Computed values

PBE gives ZrS (space group P6₃/mmc, no. 194) a unit cell volume (4 atoms) of 70.82 Å³.
r2SCAN gives CaTe₃ (space group Aea2, no. 41) a unit cell volume of 546.3 Å³ and a number of formula units Z of 4.
r2SCAN gives LiLa(CN₂)₂ (space group P2₁/m, no. 11) a unit cell volume of 204.5 Å³, a number of formula units Z of 2 and a volume per atom of 12.78 Å³.
PBEsol gives CoNiTe2 (space group P-3m1) a unit cell volume (4 atoms) of 68.91 Å³.
r2SCAN predicts that Na₂Al₂SeS₃ (space group P1, no. 1) has a unit cell volume of 183.4 Å³ and a number of formula units Z of 1.
MACE-MPA-0+D3(BJ) (machine-learned potential) gives HfSnSe4 (space group Cm) a unit cell volume (12 atoms) of 306.2 Å³.
r2SCAN+D3(BJ) gives CaO₄ (space group P2/m, no. 10) a unit cell volume of 62.49 Å³, a number of atoms in the cell of 5 and a volume per atom of 12.50 Å³.
PBEsol predicts that LuN (space group Fm3̄m, no. 225) has a unit cell volume (8 atoms) of 103.7 Å³ and a volume per atom of 12.96 Å³.
PBEsol gives ScHfIrCo (space group F4̄3m, no. 216) a unit cell volume (16 atoms) of 254.4 Å³ and a volume per atom of 15.90 Å³.
PBEsol predicts that minrecordite CaZnC₂O₆ has a unit cell volume (hexagonal axes, Z = 3) of 319.4 Å³.
PBEsol predicts that AgInSb (space group Ima2, no. 46) has a unit cell volume (12 atoms) of 272.7 Å³.
GFN1-xTB (tight binding) predicts that NbReMo2Se8 (space group Imm2) (remark: doubtful: it relaxed to a cell whose proportions differ from the given one's by over 8%) has a unit cell volume (24 atoms) of 446.3 Å³.
PBEsol gives K₃AgAu₂As₂ (space group C2/m, no. 12) a unit cell volume (Z = 2) of 428.5 Å³ and a volume per atom of 26.78 Å³.
PET-OMAD-S (machine-learned potential) gives Sr₂WO₅ (space group C2/c, no. 15) a unit cell volume of 462.6 Å³ and a number of formula units Z of 4.
r2SCAN+rVV10 predicts that NaCaSb (space group P63/mmc) has a unit cell volume (6 atoms) of 167.3 Å³ and a volume per atom of 27.89 Å³.
HSE06 predicts that Ca₂MgAsN (space group P4/mmm, no. 123) has a unit cell volume (5 atoms) of 95.85 Å³.